With r2SCAN+rVV10 with HSE06 band edges, we obtain for Sn vacancy in MgCdSn2As4 in I-4 (site 2d at 0 0.5 0.75) a (2+/0) defect level above the top of the valence band of 0.10 eV and a (2+/0) defect level below the bottom of the conduction band of 0.74 eV.